Computed values

At the GGA-PBEsol level, LaNiSi2 (R-3m) shows a lowest optical phonon frequency at Γ (imaginary shown as negative) of 143.1 cm-1, a ρph(300 K) in the ab plane of 15.81 μΩ·cm, a c-axis electron-phonon resistivity at 300 K of 24.60 μΩ·cm, a λ of 0.277 and an electron mean free path (EMFP) at 300 K of 9.007 nm. According to HSE06 + SOC, the AlAs/AlSb0.375As0.625 heterojunction (substrate: GaAs(001)) has a conduction-band edge of AlSb0.375As0.625 above that of AlAs of -0.0154 eV, a valence-band edge of AlAs above that of AlSb0.375As0.625 of -0.773 eV, a calculated band gap Eg of AlAs of 1.97 eV and a calculated band gap Eg of AlSb0.375As0.625 of 1.18 eV. According to r²SCAN, Ni3AlGe (P-1) has a free-carrier plasma energy without interband screening of 3.77 eV, a minimum principal-axis bare plasma energy ħω_p,min of 2.90 eV, a lowest plasmon frequency of 18.93 eV, a −Re(ε)/Im(ε) at a wavelength of 633 nm of 0.16, a solar absorptance αs (opaque) of 43 % and a daylight transmittance of a 10 nm film of 30 %. At the r2SCAN with HSE06 band edges level, N_{P} in RuP3 (P-1) (site 2i at 0.16 0.78 0.34) shows a ZPL (h⁺ capture at q = -1) of 1.41 eV, a lattice relaxation energy for hole capture by the -1 charge state of 0.20 eV, a ⟨ħω⟩ (h⁺ capture, initial q = -1) of 39 meV, a lower limit on the Huang–Rhys factor for hole capture by a center of charge -1 of 5.0, a classical energy barrier for hole capture by multiphonon emission at charge -1 of 1.86 eV and a free-to-bound emission peak (radiative hole capture, initial q = -1) of 1.22 eV. At the GGA-PBEsol level, Pd (-0.8% biaxial strain in the (110) plane) shows a ρ(300 K) of 7.7 μΩ·cm. As measured, unstrained Pd (Fm-3m) has a resistivity of 10.8 μΩ cm (bulk value). At the r²SCAN level, PtCu14Au (Amm2) shows a worst-axis ρ0λ of 12.1 ×10⁻¹⁶ Ω m². At the TASK level, PbTaNbV2O11 (R3m) shows a CBM effective mass of 1.03 m0. At the LDA level, Nb3Mo3Al2 (Pmm2) shows a DOS within ~0.2 eV of EF of 0.955 states/eV per atom. At the r²SCAN level, LaPdAu2 (Cmcm) shows a free-carrier plasma energy without interband screening of 3.83 eV, a minimum principal-axis bare plasma energy ħω_p,min of 2.93 eV, a lowest plasmon frequency of 9.97 eV, a solar absorptance αs (opaque) of 45 %, a daylight transmittance of a 10 nm film of 30 % and a hyperbolic bandwidth of 0.00 eV. According to r²SCAN, GdYbAg2 (Fm-3m) has a modulus of the Gd atomic spin moment with SO coupling of 7.17 μB. According to GGA-PBEsol, Ca5AsP7 (Cm) has a lowest optical phonon frequency at Γ (imaginary shown as negative) of 96.43 cm-1. At the r2SCAN+rVV10 with HSE06 band edges level, N_{Se} in cristobalite-like GeSe2 (I-42d) (remark: further charges may be stable) shows an E(0/−1) - E_VBM of 0.55 eV and an E_CBM - E(0/−1) of 1.82 eV.